Computed values

With MACE-MPA-0 (machine-learned potential), we obtain for δ-Al3Pd2 a unit cell volume of 80.92 Å³, a number of atoms in the cell of 5 and a volume per atom of 16.18 Å³.
With HSE, we obtain for YLuSbTe [C2/m] a unit cell volume (16 atoms) of 458.0 Å³.
With GGA-PBE, we obtain for GaAl2BBi4 [P3m1] a unit-cell volume of 241.7 Å³ and a number of formula units Z of 1.
Calculations on KTlCa2Br6 [R3] with GGA-PBEsol yield a cell volume V (hexagonal axes) of 1019 Å³ and a number of atoms in the cell of 30.
With r2SCANh, we obtain for CrAs [Pnma] a unit cell volume of 135.4 Å³ and a number of atoms in the cell of 8.
Calculations on RuGa2 [Fddd] with r²SCAN yield a unit cell volume of 336.0 Å³ and a number of atoms in the cell of 24.
With r2SCANh, we obtain for AgAsSe2 [R-3m] a conventional cell volume (hexagonal axes, 12 atoms) of 257.0 Å³.
Calculations on Mn3Pt5 [Cmmm] with r²SCAN yield a volume of the unit cell (Z = 2) of 237.6 Å³.
With r²SCAN, we obtain for Gd3W2B10 [P2/m] a unit cell volume of 167.6 Å³, a number of atoms in the cell of 15 and a volume per atom of 11.17 Å³.
Calculations on ordered Ge0.2Si0.8C [Imm2] with HSE yield a volume of the conventional unit cell (20 atoms) of 211.6 Å³.
Calculations on beta-MoSi2 with GGA-PBEsol yield a unit cell volume of 119.4 Å³ and a number of atoms in the cell of 9.
With GGA-PBEsol, we obtain for ScInGa2O6 [P-3m1] a volume of the unit cell of 112.8 Å³ and a number of formula units Z of 1.